With PBE, we obtain for As1 Np1 Te1 [#129] a calculated band gap of 0.00 eV.

With GW (G₀W₀@PBE), we obtain for α-LiAlO2 (ε_[0001] = -4.5%, uniaxial) a calculated band gap of 9.33 eV.

Calculations on CaSn2Br6 [P-31m] with DD-r²SCANH with spin-orbit coupling yield a calculated band gap of 3.87 eV.

With rev-vdW-DF2, we obtain for CaMg2Sb2 [P-3m1] a calculated band gap of 0.91 eV.

With HSE06@PBE, we obtain for vacancy-ordered double perovskite Cs2SnCl6 (at a pressure of 6 GPa) a calculated band gap of 3.53 eV. When Cs2SnCl6 (vacancy-ordered double perovskite, Fm-3m) at ambient pressure is measured, the band gap is 3.9 eV.

Calculations on Cd1 Cl6 Cs2 Mg1 [#164] with HSE06 yield a calculated band gap of 5.66 eV.

Calculations on Bi2 Cd1 S4 [#227] with r²SCAN+rVV10 yield a calculated band gap of 1.15 eV.

Calculations on Ag3 K3 P2 [#166] with DD-r²SCANH with spin-orbit coupling yield a calculated band gap of 2.09 eV.

Calculations on cubic K3Bi with HSE06@PBE yield a calculated band gap of 0.72 eV.

Calculations on Cu1 Li1 Mn1 S2 [#10] with HSE06 yield a calculated band gap of 3.05 eV.

With HSE06, we obtain for K2 P2 Pt1 [#63] a calculated band gap of 1.18 eV.

With PBE0, we obtain for Cd1 Hg1 Se2 [#156] (under +1.5% shear between [1-100] and [0001]) a calculated band gap of 1.03 eV.